{"formula": "DyZnTl", "sg": "P63/mmc", "xc": "r2SCAN meta-GGA", "reflectance at a wavelength of 450 nm [%]": 49, "reflectance at a wavelength of 550 nm [%]": 46, "reflectance at a wavelength of 633 nm [%]": 54, "reflectance at a wavelength of 650 nm [%]": 55}
{"formula": "Sr2NiPdIn4", "sg": "Amm2", "xc": "r2SCAN meta-GGA", "reflectance at a wavelength of 450 nm [%]": 52, "reflectance at a wavelength of 550 nm [%]": 51, "reflectance at a wavelength of 633 nm [%]": 49, "reflectance at a wavelength of 650 nm [%]": 50}
{"formula": "MnNNi2Pd", "sg": "P4/mmm, tetragonal", "xc": "r2SCAN meta-GGA", "reflectance at a wavelength of 450 nm [%]": 45, "reflectance at a wavelength of 550 nm [%]": 48, "reflectance at a wavelength of 633 nm [%]": 54, "reflectance at a wavelength of 650 nm [%]": 56}
{"formula": "Ta4Zn5", "sg": "I4/mmm", "xc": "r2SCAN meta-GGA", "reflectance at a wavelength of 450 nm [%]": 49, "reflectance at a wavelength of 550 nm [%]": 50, "reflectance at a wavelength of 633 nm [%]": 49, "reflectance at a wavelength of 650 nm [%]": 50}
{"formula": "CaInMgPt", "sg": "Amm2, orthorhombic", "xc": "r2SCAN meta-GGA", "reflectance at a wavelength of 450 nm [%]": 51, "reflectance at a wavelength of 550 nm [%]": 47, "reflectance at a wavelength of 633 nm [%]": 57, "reflectance at a wavelength of 650 nm [%]": 59}
{"formula": "Ag3Se4Si", "sg": "I-42m, tetragonal", "xc": "r²SCAN+rVV10", "reflectance at a wavelength of 450 nm [%]": 23, "reflectance at a wavelength of 550 nm [%]": 16, "reflectance at a wavelength of 633 nm [%]": 12, "reflectance at a wavelength of 650 nm [%]": 11}
{"formula": "CrGaMnV", "sg": "F-43m, cubic", "xc": "r2SCAN meta-GGA", "reflectance at a wavelength of 450 nm [%]": 56, "reflectance at a wavelength of 550 nm [%]": 50, "reflectance at a wavelength of 633 nm [%]": 49, "reflectance at a wavelength of 650 nm [%]": 50}
{"formula": "S3Sc3Se", "sg": "I4_132, cubic", "xc": "r2SCAN meta-GGA", "reflectance at a wavelength of 450 nm [%]": 30, "reflectance at a wavelength of 550 nm [%]": 19, "reflectance at a wavelength of 633 nm [%]": 18, "reflectance at a wavelength of 650 nm [%]": 18}
{"formula": "Ga2Ni3Y", "sg": "Cmmm, orthorhombic", "xc": "r2SCAN meta-GGA", "reflectance at a wavelength of 450 nm [%]": 44, "reflectance at a wavelength of 550 nm [%]": 54, "reflectance at a wavelength of 633 nm [%]": 59, "reflectance at a wavelength of 650 nm [%]": 60}
{"formula": "Pd6SiBi2", "sg": "Immm", "xc": "r2SCAN meta-GGA", "reflectance at a wavelength of 450 nm [%]": 53, "reflectance at a wavelength of 550 nm [%]": 57, "reflectance at a wavelength of 633 nm [%]": 62, "reflectance at a wavelength of 650 nm [%]": 63}
{"formula": "Au4BiCa5", "sg": "P4/mmm, tetragonal", "xc": "r2SCAN meta-GGA", "reflectance at a wavelength of 450 nm [%]": 41, "reflectance at a wavelength of 550 nm [%]": 64, "reflectance at a wavelength of 633 nm [%]": 73, "reflectance at a wavelength of 650 nm [%]": 73}
{"formula": "La3Pt8Al", "sg": "R3m", "xc": "r2SCAN meta-GGA", "reflectance at a wavelength of 450 nm [%]": 52, "reflectance at a wavelength of 550 nm [%]": 53, "reflectance at a wavelength of 633 nm [%]": 51, "reflectance at a wavelength of 650 nm [%]": 51}
{"formula": "BBr2Cl3Sc4", "sg": "C2/m, monoclinic", "xc": "r2SCAN meta-GGA", "reflectance at a wavelength of 450 nm [%]": 16, "reflectance at a wavelength of 550 nm [%]": 26, "reflectance at a wavelength of 633 nm [%]": 31, "reflectance at a wavelength of 650 nm [%]": 30}
{"formula": "Na2PPd", "sg": "Cmcm, orthorhombic", "xc": "r2SCAN meta-GGA", "reflectance at a wavelength of 450 nm [%]": 25, "reflectance at a wavelength of 550 nm [%]": 26, "reflectance at a wavelength of 633 nm [%]": 35, "reflectance at a wavelength of 650 nm [%]": 36}
{"formula": "AlS4Y6", "sg": "Cmcm, orthorhombic", "xc": "r2SCAN meta-GGA", "reflectance at a wavelength of 450 nm [%]": 36, "reflectance at a wavelength of 550 nm [%]": 51, "reflectance at a wavelength of 633 nm [%]": 56, "reflectance at a wavelength of 650 nm [%]": 57}
{"formula": "Co2RhZr6", "sg": "Immm, orthorhombic", "xc": "r2SCAN meta-GGA", "reflectance at a wavelength of 450 nm [%]": 55, "reflectance at a wavelength of 550 nm [%]": 57, "reflectance at a wavelength of 633 nm [%]": 59, "reflectance at a wavelength of 650 nm [%]": 59}
{"formula": "NbPd4Pt4", "sg": "I4/mmm", "xc": "r2SCAN meta-GGA", "reflectance at a wavelength of 450 nm [%]": 68, "reflectance at a wavelength of 550 nm [%]": 65, "reflectance at a wavelength of 633 nm [%]": 63, "reflectance at a wavelength of 650 nm [%]": 64}
{"formula": "Al4GaPd2", "sg": "R-3m, rhombohedral", "xc": "r2SCAN meta-GGA", "reflectance at a wavelength of 450 nm [%]": 56, "reflectance at a wavelength of 550 nm [%]": 56, "reflectance at a wavelength of 633 nm [%]": 71, "reflectance at a wavelength of 650 nm [%]": 73}
{"formula": "AgGe2Pd7", "sg": "I4/mmm, tetragonal", "xc": "r2SCAN meta-GGA", "reflectance at a wavelength of 450 nm [%]": 49, "reflectance at a wavelength of 550 nm [%]": 54, "reflectance at a wavelength of 633 nm [%]": 61, "reflectance at a wavelength of 650 nm [%]": 62}
{"formula": "CN3S3Sc8", "sg": "R-3m, rhombohedral", "xc": "r2SCAN meta-GGA", "reflectance at a wavelength of 450 nm [%]": 24, "reflectance at a wavelength of 550 nm [%]": 26, "reflectance at a wavelength of 633 nm [%]": 23, "reflectance at a wavelength of 650 nm [%]": 25}
{"formula": "La2Sc2Sn2O", "sg": "I4/mmm", "xc": "r2SCAN meta-GGA", "reflectance at a wavelength of 450 nm [%]": 39, "reflectance at a wavelength of 550 nm [%]": 40, "reflectance at a wavelength of 633 nm [%]": 46, "reflectance at a wavelength of 650 nm [%]": 47}
{"formula": "Mg4P6Rh7", "sg": "Im-3m, cubic", "xc": "r2SCAN meta-GGA", "reflectance at a wavelength of 450 nm [%]": 54, "reflectance at a wavelength of 550 nm [%]": 56, "reflectance at a wavelength of 633 nm [%]": 57, "reflectance at a wavelength of 650 nm [%]": 56}
{"formula": "Y6NS5", "sg": "C2/m", "xc": "r2SCAN meta-GGA", "reflectance at a wavelength of 450 nm [%]": 19, "reflectance at a wavelength of 550 nm [%]": 56, "reflectance at a wavelength of 633 nm [%]": 72, "reflectance at a wavelength of 650 nm [%]": 74}
{"formula": "AgLaMgSn2", "sg": "I-4m2, tetragonal", "xc": "r2SCAN meta-GGA", "reflectance at a wavelength of 450 nm [%]": 51, "reflectance at a wavelength of 550 nm [%]": 52, "reflectance at a wavelength of 633 nm [%]": 50, "reflectance at a wavelength of 650 nm [%]": 50}
{"formula": "Hf5NbRh4", "sg": "P4/mmm", "xc": "r2SCAN meta-GGA", "reflectance at a wavelength of 450 nm [%]": 40, "reflectance at a wavelength of 550 nm [%]": 49, "reflectance at a wavelength of 633 nm [%]": 59, "reflectance at a wavelength of 650 nm [%]": 61}
{"formula": "VWMo14", "sg": "Cmmm", "xc": "r2SCAN meta-GGA", "reflectance at a wavelength of 450 nm [%]": 59, "reflectance at a wavelength of 550 nm [%]": 58, "reflectance at a wavelength of 633 nm [%]": 61, "reflectance at a wavelength of 650 nm [%]": 61}
{"formula": "C2Hf3O", "sg": "C2/m, monoclinic", "xc": "r2SCAN meta-GGA", "reflectance at a wavelength of 450 nm [%]": 25, "reflectance at a wavelength of 550 nm [%]": 46, "reflectance at a wavelength of 633 nm [%]": 58, "reflectance at a wavelength of 650 nm [%]": 60}
{"formula": "LaPdIn", "sg": "P-62m", "xc": "r2SCAN meta-GGA", "reflectance at a wavelength of 450 nm [%]": 45, "reflectance at a wavelength of 550 nm [%]": 54, "reflectance at a wavelength of 633 nm [%]": 55, "reflectance at a wavelength of 650 nm [%]": 54}
{"formula": "NO2Zr6", "sg": "Pnnm, orthorhombic", "xc": "r2SCAN meta-GGA", "reflectance at a wavelength of 450 nm [%]": 46, "reflectance at a wavelength of 550 nm [%]": 48, "reflectance at a wavelength of 633 nm [%]": 49, "reflectance at a wavelength of 650 nm [%]": 50}
{"formula": "Ga2Mg3PtY3", "sg": "P-62m, hexagonal", "xc": "r2SCAN meta-GGA", "reflectance at a wavelength of 450 nm [%]": 53, "reflectance at a wavelength of 550 nm [%]": 61, "reflectance at a wavelength of 633 nm [%]": 58, "reflectance at a wavelength of 650 nm [%]": 57}
{"formula": "Au3Ca2Sn", "sg": "Fmmm, orthorhombic", "xc": "r2SCAN meta-GGA", "reflectance at a wavelength of 450 nm [%]": 47, "reflectance at a wavelength of 550 nm [%]": 48, "reflectance at a wavelength of 633 nm [%]": 64, "reflectance at a wavelength of 650 nm [%]": 67}
{"formula": "Y4PtTe2Se", "sg": "P2/m", "xc": "r²SCAN+rVV10", "reflectance at a wavelength of 450 nm [%]": 27, "reflectance at a wavelength of 550 nm [%]": 27, "reflectance at a wavelength of 633 nm [%]": 25, "reflectance at a wavelength of 650 nm [%]": 25}